DFT results

| Compound | Space group | Case | Functional | Remark | Result |
|---|---|---|---|---|---|
| triclinic Bi2S6O21 | P-1 | - | r2SCAN | without LO-TO splitting | top zone-centre optical mode 1392 cm⁻¹ |
| monoclinic PdAu2Ge4 | P2/m | - | r2SCAN | - | density of states at the Fermi level 0.35 per eV per atom |
| monoclinic Pd5Ga | C2/m | - | r2SCAN | - | absorptive part of the interband relative permittivity at 3 eV 11; absorptive part of the interband relative permittivity at 5 eV 5.8 |
| monoclinic Ag2CdGeTe3Se | Cm | - | r²SCAN + SOC | The undoped crystal's own electrons and holes change the coefficient by 10 μV/K or more up to 10¹⁸ per cm³ at 300 K, up to 10¹⁹ at 600 K and up to 10²⁰ at 900 K, and the second set's often at heavier doping and lower temperature too. Those values, of which some even have their sign reversed, hang on the gap, and on giving electrons and holes the same relaxation time. r2SCAN usually makes a gap too narrow. HSE06 gives these bands a gap of 0.50 eV | 300 K undoped thermopower along the axis of third-highest σ -199 μV K⁻¹; 600 K undoped thermopower along the axis of third-highest σ -190 μV K⁻¹; 900 K undoped thermopower along the axis of third-highest σ -93 μV K⁻¹ |
| tetragonal Ba2Sr2In | I4/mmm | - | r2SCAN | - | shear modulus 8.1 GPa; elastic modulus 20.3 GPa; Poisson's ratio 0.25; mass per unit volume 3.59 g cm⁻³; bulk modulus 13.0 GPa; A^U 0.52 |
| trigonal Ca2Ni4SnSi | P-3m1 | - | r2SCAN | - | Vzz(Si) 5.19 ×10²¹ V/m²; quadrupole asymmetry parameter for silicon 0.00 |
| tetragonal Rb2IF | P4/nmm | - | r²SCAN+rVV10 | - | hole eff. mass (ab plane) 2.6 mₑ; effective mass of holes in the c direction 14 mₑ |
| Y3FeB7 | Cmcm | - | r2SCAN | - | iron site moment 0.36 μ_B |
| orthorhombic Th2AmAs3 | Immm | - | r²SCAN+rVV10 | - | Fermi-level DOS projected onto Th 6d orbitals (per eV per Th atom) 0.41; Fermi-level DOS projected onto Th 5f orbitals (per eV per Th atom) 0.20; Fermi-level DOS projected onto Am 6d orbitals (per eV per Am atom) 0.27; Fermi-level DOS projected onto Am 5f orbitals (per eV per Am atom) 0.53; Fermi-level DOS projected onto As 4s orbitals (per eV per As atom) 0.002; Fermi-level DOS projected onto As 4p orbitals (per eV per As atom) 0.080 |
| rhombohedral Na3CrV3S8 | R3m | - | r2SCAN | - | V–S nearest-neighbor distance 2.38 angstrom; Cr–S nearest-neighbor distance 2.40 angstrom; Na–S nearest-neighbor distance 2.79 angstrom |
| CaGe deposited on Ga2AsSb(001) | - | - | r2SCAN | - | interfacial energy -0.19 J m-2 |
| orthorhombic Hf3RhO | Cmcm | - | PBEsol | - | formation enthalpy -1.46 eV atom⁻¹ |
| wurtzite GaN | P6_3mc | interstitial N | r²SCAN with HSE06 band edges | - | N_unpaired (q = +2) 1; N_unpaired (q = +1) 2; N_unpaired (q = 0) 1; N_unpaired (q = -1) 0.00 |
| Hf2V3Co | R-3m | - | r2SCAN | - | density of states at the Fermi energy including spin-orbit interaction 0.52 per eV per atom; spin-orbit-corrected cohesive energy E_coh 5.25 eV atom⁻¹ |
| tetragonal Ta3Ge2 | P4/mbm | (211) slab | PBEsol | - | surface energy γ 1.80 J m-2 |
| rhombohedral NiCo3Cr8S16 | R3m | - | r2SCAN | - | Ni 3d electron count per atom (filled states) 8.4; occupied Ni 3d band centre relative to the VBM -2.76 eV; Co 3d electron count per atom (filled states) 7.4; occupied Co 3d band centre relative to the VBM -2.52 eV; Cr 3d electron count per atom (filled states) 4.7; occupied Cr 3d band centre relative to the VBM -2.23 eV |
| orthorhombic SmGa | Cmcm | - | r2SCAN | - | stiffness coefficient c44 34.0 GPa; stiffness coefficient c55 63.5 GPa; stiffness coefficient c66 34.9 GPa |
| trigonal WMoSe4 | P-3m1 | (0001) slab, outermost layer Se, subsurface W, Se, Se and Mo, from the bulk band edges | HSE06 | - | conduction band minimum below the vacuum level 3.86 eV |
| tetragonal BaNi2SnSb | P4/nmm | 121Sb Mössbauer spectrum | r2SCAN | - | δ(Sb) relative to InSb 1.41 mm/s; Mössbauer quadrupole coupling of antimony -2.20 mm/s; Vzz(Sb) 5.01 ×10²¹ V/m²; quadrupole asymmetry parameter for antimony 0.00 |
| R-3m Sb(0001) on Pna21 ZnSiN2(010) | - | - | r²SCAN+rVV10 | - | shortest interfacial contact distance 2.65 angstrom; dipole potential step across the interface -0.705 eV |
| rhombohedral KPaS2 | R-3m | - | r²SCAN+rVV10 | - | net magnetization 0.00 μ_B/atom |
| Ti-terminated orthorhombic perovskite-type CaTiO3(010)–Rh(001) interface | - | - | r²SCAN+rVV10 | - | interfacial separation 2.00 angstrom |
| orthorhombic Ho2SiO4Se | Pbcm | - | r2SCAN | - | hole Fröhlich parameter αh 4.30; hole polaron binding energy 193 meV; average LO phonon energy 42 meV |
| monoclinic AgCdInSe3 | Cm | holes | r²SCAN + SOC | The undoped crystal's own electrons and holes change the coefficient by 10 μV/K or more up to 10¹⁸ per cm³ at 300 K, up to 10¹⁹ at 600 K and up to 10²⁰ at 900 K, and the second set's often at heavier doping and lower temperature too. Those values, of which some even have their sign reversed, hang on the gap, and on giving electrons and holes the same relaxation time. r2SCAN usually makes a gap too narrow. HSE06 gives these bands a gap of 0.71 eV | S at carrier concentration 1e+18 cm⁻³ and T = 600 K -73 μV K⁻¹; S at carrier concentration 1e+19 cm⁻³ and T = 600 K 256 μV K⁻¹; S at carrier concentration 1e+20 cm⁻³ and T = 600 K 221 μV K⁻¹; S at carrier concentration 1e+21 cm⁻³ and T = 600 K 57 μV K⁻¹ |
| monoclinic RbAu(SeO4)2 | C2/m | holes | r²SCAN + SOC | The holes are so heavy that they may hop rather than move in bands, which the calculation assumes | maximum PF/τ at 300 K 13 ×10¹⁰ W/(m K² s); maximum PF/τ at 600 K 16 ×10¹⁰ W/(m K² s); maximum PF/τ at 900 K 15 ×10¹⁰ W/(m K² s) |
| orthorhombic Y3TaB7 | Cmcm | - | r2SCAN | - | ρλ figure of merit along the worst transport axis 51.5 ×10⁻¹⁶ Ω m² |
| cubic CdO | F-43m | - | r2SCAN | - | first moment of the normalized cadmium partial phonon density of states 118 cm⁻¹; first moment of the normalized oxygen partial phonon density of states 393 cm⁻¹ |
| hexagonal YSeF | P6_3/mmc | - | r2SCAN | - | electron mass m* in the basal (ab) plane 0.55 mₑ; effective electron mass in the c direction 0.94 mₑ |
| trigonal Sr3Mg2Cu2P4 | P-3m1 | - | r2SCAN | - | rms atomic displacement of strontium per Cartesian direction at 0 K 0.042 angstrom; rms atomic displacement of magnesium per Cartesian direction at 0 K 0.055 angstrom; rms atomic displacement of copper per Cartesian direction at 0 K 0.047 angstrom; rms atomic displacement of phosphorus per Cartesian direction at 0 K 0.051 angstrom |
| Ba0.8La0.2O1.1 on top of GaN | - | - | r²SCAN with hybrid band edges | a learned potential made the glass; this method failed a lab check: barrier for electrons | electron tunneling barrier 1.223 eV |
| 1L-MoSe2/1L-MoSi2N4 | - | - | r²SCAN+rVV10 | - | interlayer binding energy 18.9 meV/Å^2; interlayer spacing 3.39 angstrom; interlayer dipole step 0.146 eV |
| monoclinic Na3NpTi2Te6 | C2/m | - | r²SCAN+rVV10 | - | density of states at the Fermi energy including spin-orbit interaction 0.13 per eV per atom |